With r²SCAN, we obtain for PtPd6Fe (P4/mmm) an energy above the ground-state hull of 35 meV/atom, a crystal binding energy relative to isolated atoms of 4.46 eV/atom, a N(E_F) of 0.97 per eV per atom, a γ_bare of 18.40 mJ/(mol K²), a mass density of 12.54 g/cm^3 and an energy of formation including the spin-orbit interaction of -0.095 eV/atom.

Calculations on RuTa3 (P4/mmm) with r²SCAN yield a softest optical mode frequency at q = 0 (negative if unstable) of 117.0 cm⁻¹, a linear CTE α_avg (300 K) of 5.573 ×10⁻⁶ K⁻¹, a mode-averaged Grüneisen parameter at T = 300 K of 1.682, a heat capacity at constant pressure (300 K) of 97.40 J/(mol K) and an entropy (298.15 K) of 138.60 J/(mol K).

With r²SCAN, we obtain for TiV2Rh5 (Pbam) an energy above the ground-state hull of 60 meV/atom, a crystal binding energy relative to isolated atoms of 5.67 eV/atom, a N(E_F) of 0.89 per eV per atom, a γ_bare of 16.80 mJ/(mol K²) and a mass density of 9.90 g/cm^3.

With r²SCAN, we obtain for AuCaSi (C2/m) an energy above the ground-state hull of 45 meV/atom, a crystal binding energy relative to isolated atoms of 4.09 eV/atom, a N(E_F) of 0.34 per eV per atom, a γ_bare of 2.40 mJ/(mol K²), a mass density of 7.24 g/cm^3 and an energy of formation including the spin-orbit interaction of -0.718 eV/atom.